Calculated properties

Experiment gives CrN (Fm-3m) a density of 6.1 g/cm³ (NaCl type, X-ray density, X-ray powder diffraction) and a cohesive energy of 5.15 eV per atom (rock-salt). We ran r²SCAN on rock-salt chromium nitride [Fm$\bar{3}$m] and found that its mass density is 6.17 g/cm^3, its E$_{compound}$ − E$_{competing}$ phases is -321 meV per atom and its crystal binding energy relative to isolated atoms is 5.00 eV/atom.

When CaBe$_{2}$N$_{2}$ [Fddd] is calculated with PBE, the mass density is 3.16 g/cm^3, the E$_{compound}$ − E$_{competing}$ phases is 80 meV per atom and the crystal binding energy relative to isolated atoms is 4.99 eV/atom.

We ran r²SCAN on Ta$_{2}$V$_{3}$Si [P6$_{3}$/mmc] and found that its mass density is 10.32 g/cm^3, its E$_{compound}$ − E$_{competing}$ phases is 7 meV per atom, its crystal binding energy relative to isolated atoms is 6.14 eV/atom and its total density of states (TDOS) at E$_{F}$ is 0.90 per eV per atom.

When Mn$_{11}$SiO$_{24}$ [Cmmm] is calculated with r2SCAN+U, the mass density is 5.14 g/cm^3 and the E$_{compound}$ − E$_{competing}$ phases is 14 meV per atom.

Experiment gives BaO2 (tetragonal, I4/mmm) a density of 5.43 g/cm³. We ran r²SCAN on BaO2 [P63/mmc] and found that its mass density is 4.75 g/cm^3 and its crystal binding energy relative to isolated atoms is 4.59 eV/atom.

When RbCuSe [P6$_{3}$/mmc] is calculated with optB86b-vdW, the mass density is 4.86 g/cm^3 and the E$_{compound}$ − E$_{competing}$ phases is 10 meV per atom.

We ran r²SCAN on Li$_{3}$V$_{2}$B$_{6}$ [P$\bar{6}$m2] and found that its mass density is 2.74 g/cm^3, its crystal binding energy relative to isolated atoms is 5.17 eV/atom and its total density of states (TDOS) at E$_{F}$ is 0.29 per eV per atom.

In experiments on Na2LiAlH6 (Fm-3m), the density is 1.405 g/cm³. We ran PBEsol on double perovskite Na$_{2}$LiAlH$_{6}$ and found that its mass density is 1.48 g/cm^3.

We ran r²SCAN on Sr$_{3}$Co$_{2}$Rh$_{4}$Si$_{6}$ [I$\bar{4}$m2] and found that its mass density is 6.08 g/cm^3, its E$_{compound}$ − E$_{competing}$ phases is 19 meV per atom, its crystal binding energy relative to isolated atoms is 5.10 eV/atom and its total density of states (TDOS) at E$_{F}$ is 0.30 per eV per atom.

Experiment gives Cu2CoGeS4 (I-42m) a density of 4.3747 g/cm³ (tetragonal, from X-ray lattice parameters). We ran r²SCAN on stannite copper cobalt germanium sulfide and found that its mass density is 4.43 g/cm^3, its E$_{compound}$ − E$_{competing}$ phases is -6 meV per atom and its crystal binding energy relative to isolated atoms is 3.98 eV/atom.

We ran r²SCAN on SrMg$_{4}$SiSb$_{2}$ [R$\bar{3}$m] and found that its mass density is 3.53 g/cm^3, its E$_{compound}$ − E$_{competing}$ phases is 13 meV per atom and its crystal binding energy relative to isolated atoms is 2.95 eV/atom.

When La2ZnTiO6 [P21/c] is calculated with r²SCAN, the mass density is 6.54 g/cm^3, the E$_{compound}$ − E$_{competing}$ phases is -2 meV per atom and the crystal binding energy relative to isolated atoms is 6.38 eV/atom.